{"compound": "InNa2K3Br6", "space_group": "C2/m, #12", "method": "r2SCAN+rVV10", "quadrupole coupling size (In) [MHz]": 24.9, "highest NQR line (In) [MHz]": 3.98}